Simulation summary

| Formula | Symmetry | Method | Result |
|---|---|---|---|
| Hf₄C₂BiSe | P6̄m2, no. 187 | DFT-r2SCAN | mean Bader basin volume (Hf) 13.3 Å³; mean Bader basin volume (C) 14.9 Å³; mean Bader basin volume (Bi) 29.5 Å³; mean Bader basin volume (Se) 23.4 Å³ |
| intermetallic Sc₂Pd₉Sn | P4/mmm, no. 123 | DFT-r2SCAN | mean Bader basin volume (Sc) 9.9 Å³; mean Bader basin volume (Pd) 17.2 Å³; mean Bader basin volume (Sn) 15.4 Å³ |
| copper cobalt chromium oxide CuCoCrO₄ | P4₁22, no. 91 | r2SCAN+U | mean Bader basin volume (Cu) 10.5 Å³; mean Bader basin volume (Co) 7.2 Å³; mean Bader basin volume (Cr) 7.5 Å³; mean Bader basin volume (O) 10.6 Å³ |
| lanthanum copper silicide La₈CuSi₂ | C2/m, no. 12 | DFT-r2SCAN | mean Bader basin volume (La) 29.4 Å³; mean Bader basin volume (Cu) 28.6 Å³; mean Bader basin volume (Si) 32.9 Å³ |